First-principles data

formula & method & remark & refractive index at 1550 nm \\
\hline
glassy AgGeTe (atomic ratio Ag:Ge:Te = 21:44:35) & r²SCAN with HSE06's shift & a learned potential made the glass & 5.129 \\